{"compound": "rhombohedral V3N2", "space_group": "No. 167", "method": "PET-OMAD-S (machine-learned potential)", "unit-cell volume (hexagonal axes) [Å³]": 284.9, "number of formula units Z": 6}
{"compound": "MnP-type NiSi", "space_group": "Pnma", "method": "r2SCAN meta-GGA", "unit-cell volume [Å³]": 95.12, "number of atoms in the cell": 8}
{"compound": "tetragonal Cu5InGe", "space_group": "No. 123", "method": "r2SCAN meta-GGA", "unit-cell volume (Z = 1) [Å³]": 99.68}
{"compound": "MgCd2HgTe4", "space_group": "Cm", "method": "MACE-MPA-0+D3(BJ) (machine-learned potential)", "unit-cell volume [Å³]": 555.5, "number of formula units Z": 2, "volume per atom [Å³]": 34.72}
{"compound": "orthorhombic GaAl3Sb3As", "space_group": "No. 25", "method": "HSE06 hybrid DFT", "unit-cell volume [Å³]": 220.9, "number of formula units Z": 1, "volume per atom [Å³]": 27.62}
{"compound": "orthorhombic Fe3CoNi2", "space_group": "No. 47", "method": "MEAM (force field)", "remark": "doubtful: it relaxed to a cell whose proportions differ from the given one's by over 8%", "unit-cell volume (Z = 1) [Å³]": 69.09, "volume per atom [Å³]": 11.52}
{"compound": "monoclinic BaPt(AsO4)2", "space_group": "No. 12", "method": "r2SCAN meta-GGA", "unit-cell volume [Å³]": 348.2, "number of atoms in the cell": 24}
{"compound": "tetragonal BaTiS3", "space_group": "No. 99", "method": "DFT-LDA", "remark": "doubtful", "unit-cell volume (Z = 1) [Å³]": 105.0, "volume per atom [Å³]": 20.99}
{"compound": "cubic Ba2LuSbO6", "space_group": "No. 225", "method": "GGA-PBEsol", "unit-cell volume (Z = 4) [Å³]": 578.6}
{"compound": "monoclinic V10AgAu", "space_group": "No. 12", "method": "HSE06 hybrid DFT", "unit-cell volume [Å³]": 329.6, "number of formula units Z": 2}
{"compound": "tetragonal Rh5Pd", "space_group": "No. 123", "method": "GGA-PBEsol", "unit-cell volume (Z = 1) [Å³]": 82.08, "volume per atom [Å³]": 13.68}
{"compound": "monoclinic BaLaO2", "space_group": "No. 12", "method": "r2SCAN meta-GGA", "unit-cell volume [Å³]": 741.4, "number of atoms in the cell": 32}
{"compound": "orthorhombic TlTaSe3", "space_group": "No. 62", "method": "r2SCAN meta-GGA", "unit-cell volume [Å³]": 533.5, "number of formula units Z": 4}
{"compound": "monoclinic WTiSiGe3", "space_group": "No. 8", "method": "PET-OMAD-S (machine-learned potential)", "unit-cell volume (12 atoms) [Å³]": 177.8}
{"compound": "hexagonal SrAgBi", "space_group": "No. 187", "method": "r2SCAN meta-GGA", "unit-cell volume (3 atoms) [Å³]": 93.44}
{"compound": "In(SH)Se", "space_group": "Cmc21", "method": "r2SCAN+rVV10", "unit-cell volume [Å³]": 337.0, "number of formula units Z": 4}
{"compound": "Fr2Si4O9", "space_group": "P63/m", "method": "HSEsol", "unit-cell volume (Z = 2) [Å³]": 399.0, "volume per atom [Å³]": 13.30}
{"compound": "hexagonal Hf4SnC3", "space_group": "No. 194", "method": "GGA-PBEsol", "unit-cell volume [Å³]": 233.6, "number of atoms in the cell": 16, "volume per atom [Å³]": 14.60}
{"compound": "BaNi3P2", "space_group": "C2/m", "method": "r2SCAN+rVV10", "unit-cell volume [Å³]": 389.9, "number of formula units Z": 4, "volume per atom [Å³]": 16.24}
{"compound": "orthorhombic AcSBr", "space_group": "No. 62", "method": "r2SCAN+rVV10", "unit-cell volume (Z = 4) [Å³]": 342.0}
{"compound": "rhombohedral NaTlO", "space_group": "No. 166", "method": "r2SCAN+D3(BJ)", "unit-cell volume (hexagonal axes) [Å³]": 329.9, "number of formula units Z": 6}
{"compound": "Ti2TaAlC2", "space_group": "P63/mmc", "method": "GGA-PBEsol", "unit-cell volume [Å³]": 153.0, "number of atoms in the cell": 12, "volume per atom [Å³]": 12.75}
{"compound": "orthorhombic Li8SiGeO8", "space_group": "No. 38", "method": "DFT-LDA", "unit-cell volume [Å³]": 323.4, "number of formula units Z": 2, "volume per atom [Å³]": 8.983}
{"compound": "Sr2NiO3F", "space_group": "P4/nmm", "method": "GGA-PBEsol", "unit-cell volume (Z = 2) [Å³]": 182.5}